Computed values

C2I4S2 (P21/c) / PET-MAD-S 1.6+D3(BJ) (machine-learned potential) / unit cell volume 493.0 Å³ / number of formula units Z 2
SnMo2O7 (P21/c) / r2SCAN+rVV10 / volume of the unit cell 936.8 Å³ / number of formula units Z 8
half-Heusler MgCuSb (F-43m) / PET-OMat-S (machine-learned potential) / conventional cell volume (Z = 4) 242.2 Å³
La8As2Te4SeS (C2/m) / PET-OMat-S (machine-learned potential) / cell volume V 995.6 Å³ / number of atoms in the cell 32